Simulation summary

Rb₅Au₄O₈F [Pmmm] / DFT-r2SCAN / unit cell volume: 313.6 Å³ / number of formula units Z: 1 / volume per atom: 17.42 Å³